band alignment in G0W0 (on r2SCAN's bands) gives MoSr2O5(101) surface in Pnma (remark: the crystal distorts in a learned potential) a G0W0 ionization potential of the most stable surface of 6.33 eV and a G0W0 electron affinity of the most stable surface of 2.30 eV.